Calculated properties

1. Pt₂Ga₃ (P3̄m1, No. 164), fixed Ni₂Ga₃ cell: r2SCAN mean density of states in a window of roughly ±0.2 eV centred on EF 0.143 states/eV per atom, polarization-averaged intraband plasma energy 6.244 eV, in-plane Drude plasma frequency 6.863 eV, intraband plasma energy for polarisation parallel to the c axis 4.773 eV, ρ × λ (directional average) 15.14 10⁻¹⁶ Ω m², ρλ figure of merit for basal-plane transport 12.59 10⁻¹⁶ Ω m²
2. Y₄Pd₄AlBi (P4/m, No. 83): PBE mean density of states in a window of roughly ±0.2 eV centred on EF 0.572 states/eV per atom
3. TaRuRhAl (P4mm, No. 99): r2SCAN mean density of states in a window of roughly ±0.2 eV centred on EF 0.553 states/eV per atom, average band velocity magnitude at EF 4.567 10⁵ m/s
4. AgCu₂Sn (P6̄m2, No. 187): r2SCAN mean density of states in a window of roughly ±0.2 eV centred on EF 0.398 states/eV per atom, average band velocity magnitude at EF 9.805 10⁵ m/s, polarization-averaged intraband plasma energy 8.223 eV, in-plane Drude plasma frequency 8.272 eV, intraband plasma energy for polarisation parallel to the c axis 8.125 eV, ρ × λ (directional average) 7.962 10⁻¹⁶ Ω m²
5. IrO₂ (iridium dioxide) (P4₂/mnm, No. 136), at 4.5 gigapascals: PBEsol mean density of states in a window of roughly ±0.2 eV centred on EF 0.456 states/eV per atom, polarization-averaged intraband plasma energy 4.019 eV, in-plane Drude plasma frequency 4.337 eV, intraband plasma energy for polarisation parallel to the c axis 3.292 eV, ρ × λ (directional average) 11.69 10⁻¹⁶ Ω m², ρλ figure of merit for basal-plane transport 10.45 10⁻¹⁶ Ω m²
6. tetragonal lanthanum carbide, ε = +2% along [110], all other strain components zero: RPBE mean density of states in a window of roughly ±0.2 eV centred on EF 0.348 states/eV per atom, average band velocity magnitude at EF 6.927 10⁵ m/s
7. TaHfC₂ (R3̄m, No. 166), fixed TaNbC₂ cell: rev-vdW-DF2 mean density of states in a window of roughly ±0.2 eV centred on EF 0.259 states/eV per atom, average band velocity magnitude at EF 7.838 10⁵ m/s
8. A15 Zr₃Sn: PBE mean density of states in a window of roughly ±0.2 eV centred on EF 1.417 states/eV per atom
9. Pt₂GeSi, film, in (001) orientation,, approximately 7 Å thick, indexed in the ordered unit cell, with Sn on the outermost Ge sites: PBEsol mean density of states in a window of roughly ±0.2 eV centred on EF 0.361 states/eV per atom
10. Na4HgTl3 (P-4m2): WC (remark: doubtful) mean density of states in a window of roughly ±0.2 eV centred on EF 0.261 states/eV per atom
11. Ag₃OI (Pm3̄m, No. 221): r2SCAN mean density of states in a window of roughly ±0.2 eV centred on EF 0.164 states/eV per atom
12. ZrPtSi₂ (Pmn2₁, No. 31), (100)-oriented surface, slab thickness = 6.1 Å: LDA mean density of states in a window of roughly ±0.2 eV centred on EF 0.502 states/eV per atom